* NO3Cl [Cmc21]: r2SCAN+D4 net magnetic moment 0.00 μB/atom
* LuScAl2O6 [P-3m1]: DFT (r2SCAN) net magnetic moment 0.00 μB/atom
* CrBeB4 [F-43m]: DFT (PBE) net magnetic moment 0.00 μB/atom
* Mn2V3O5 [Immm]: r2SCAN+U net magnetic moment 0.70 μB/atom
* AlSbO3 [R-3]: r2SCAN+D4 net magnetic moment 0.00 μB/atom
* SrO2 (strontium peroxide) [Immm]: r2SCAN+rVV10 net magnetic moment 0.00 μB/atom
* RbLiSe [P4/nmm]: r2SCAN+rVV10 net magnetic moment 0.00 μB/atom
* KEuSnF6 [P-6]: r2SCAN+rVV10 (remark: the magnetic order is undecided) net magnetic moment 0.67 μB/atom